Calculations on RaN2 (C2/c, no. 15) with r²SCAN yield a Ra-projected mean phonon frequency of 75 cm^-1 and a N-projected mean phonon frequency of 461 cm^-1.
Calculations on AgV2O6 (P-1, no. 2) with r²SCAN yield a magnetic moment of 0.11 Bohr magnetons per atom.
Calculations on Be2RaN2 (I4/mcm, no. 140) with r²SCAN yield an atomic volume of 14.2 Å3/atom.
Calculations on Pt2Mg4Y (P42/mnm, no. 136) with r²SCAN yield a 450 nm reflectance of 60 %, a 550 nm reflectance of 66 %, a 633 nm reflectance of 62 % and a 650 nm reflectance of 63 %.
Calculations on Rb2CaFeF6 (I4/mmm) with r2SCAN+U yield a convex hull distance ΔE_hull of 0.0 meV/atom and a mass density of 3.95 g/cc.
Calculations on GaHf2C (P63/mmc, no. 194) with r2SCAN+rVV10 yield a K0 of 154 GPa.
Calculations on V2CuSe4 (Fd-3m, no. 227) with r²SCAN yield a plasma frequency ωp of 1.44 eV, an RMS Fermi velocity of 1.70 ×10⁵ m/s, a λ × ρ0 of 49.0 ×10⁻¹⁶ Ω m² and a transport spin polarization Pt of -10 %.
Calculations on TiFeLaCaO6 (Pc, no. 7) with r2SCAN+U yield an average QTAIM charge of Ca of 1.61 e, an average QTAIM charge of La of 2.15 e, an average QTAIM charge of Fe of 1.92 e, an average QTAIM charge of Ti of 2.36 e and an average QTAIM charge of O of -1.34 e.
With r²SCAN, we obtain for HfTaV2Ge2 (P4mm) an elastic stiffness constant C11 of 218 GPa, an elastic stiffness constant C12 of 190 GPa, an elastic stiffness constant C13 of 90.9 GPa, an elastic stiffness constant C33 of 342 GPa, an elastic stiffness constant C44 of 87.6 GPa and an elastic stiffness constant C66 of 172 GPa.
Calculations on YScAlN3 (P3m1) with PET-OMAD-S (machine-learned potential) yield a softest optical mode frequency at q = 0 (negative if unstable) of 142.3 cm^-1, a mean phonon thermal conductivity κph at a temperature of 300 K of 8.541 W/m·K, a lattice thermal conductivity perpendicular to the c axis at 300 K of 8.826 W/m·K, a lattice thermal conductivity parallel to c (300 K) of 7.972 W/m·K and an orientation-averaged phonon thermal conductivity at 300 K for isotopically pure material of 8.542 W/m·K.
With r2SCAN+U, we obtain for CrZnMg30O32 (P4/mmm, no. 123) (remark: the magnetic order is undecided) a maximum atomic magnetic moment μ_max of 3.16 μB, a magnetic polarization J of 0.08 T and an energetic preference for ferromagnetism over the lowest-lying alternative ordering of 0.0 meV per magnetic atom.
With Boltzmann equation in r2SCAN, we obtain for WCs2Se2S2 (Pnma, no. 62) (temperature: 300) an average lattice thermal conductivity at 300 K from the Boltzmann transport equation with r2SCAN of 0.24 W/m·K, a r2SCAN BTE phonon thermal conductivity κph in the direction of poorest heat conduction at 300 K of 0.22 W/m·K, a max-to-min anisotropy ratio of the phonon thermal conductivity at 300 K from r²SCAN BTE calculations of 1.28, a mean relative phonon linewidth at 300 K (r2SCAN) of 7.9 % and a relative coherence contribution to the lattice thermal conductivity at 300 K (r2SCAN) of 40 %.
With r2SCAN+DMFT at 600 K with a fixed double counting, we obtain for IrTi3O (Cmcm, no. 63) a magnetic-ion contribution to the states at the poorer edge of the DMFT gap (0 if there is no gap or a wide band sets it) of 0.00 %.
Calculations on CuPdTi (Pnma, no. 62) with r²SCAN yield an unsigned quadrupole coupling constant (QCC) of Pd of 95.7 MHz, a highest-frequency Pd NQR line of 28.1 MHz, an EFG Vzz (Cu) of -1.19 ×10²¹ V/m², an asymmetry parameter of the electric field gradient at Cu of 0.03, an unsigned quadrupole coupling constant (QCC) of Cu of 6.31 MHz and a highest-frequency Cu NQR line of 3.15 MHz.
With r²SCAN, we obtain for Sn2Si7C (R3m, no. 160) ((0001)-plane biaxial strain: -1.5%) an atomic volume of 20.1 Å3/atom.
Calculations on GaRh2As (P21, no. 4) with r2SCAN+rVV10 yield an atomic volume of 14.5 Å3/atom.